Simulation summary

compound & symmetry & functional & constant-pressure heat capacity at room temperature calculated with PBEsol [J/(mol K)] \\
\hline
In$_3$Hf$_4$ & No. 191 & PBEsol, quasi-harmonic to first order, at constant pressure & 173.6 \\
Ta$_2$SrO$_6$ & No. 162 & PBEsol, quasi-harmonic to first order, at constant pressure, with the electrons' part, if any & 172.8 \\
filled skutterudite Ru$_4$LaP$_{12}$ & - & PBEsol, quasi-harmonic to first order, at constant pressure, with the electrons' part, if any & 364 \\
Co$_3$GdB$_2$ & No. 191 & PBEsol, quasi-harmonic to first order, at constant pressure, with the electrons' part, if any & 127.8 \\
D023 Al$_3$Hf & - & PBEsol, quasi-harmonic to first order, at constant pressure & 92.0 \\
ScNbSnB2 & P3m1 & PBEsol, quasi-harmonic to first order, at constant pressure, with the electrons' part, if any & 98.0 \\
ZnTb$_2$Sb$_4$ & No. 115 & PBEsol, quasi-harmonic to first order, at constant pressure, with the electrons' part, if any & 174.3 \\
Zn$_2$HoLa & No. 225 & PBEsol, quasi-harmonic to first order, at constant pressure & 102.4 \\
Nd3B2N4 & Immm & PBEsol, quasi-harmonic to first order, at constant pressure, with the electrons' part, if any & 162.9 \\
Zr5Bi3P & P63/mcm & PBEsol, quasi-harmonic to first order, at constant pressure, with the electrons' part, if any & 220.5 \\
RhYP & No. 194 & PBEsol, quasi-harmonic to first order, at constant pressure, with the electrons' part, if any & 71.4 \\
KLaO2 & Fd-3m & PBEsol, quasi-harmonic to first order, at constant pressure, with the electrons' part, if any & 92.0 \\
LiBaBi & Pnma & PBEsol, quasi-harmonic to first order, at constant pressure, with the electrons' part, if any & 73.2 \\
Zn$_2$CaSi$_2$ & No. 139 & PBEsol, quasi-harmonic to first order, at constant pressure & 118.0 \\
ZnIn4Sb5 & I-4 & PBEsol, quasi-harmonic to first order, at constant pressure & 245 \\
NaCl-type TbSe & - & PBEsol, quasi-harmonic to first order, at constant pressure, with the electrons' part, if any & 49.8 \\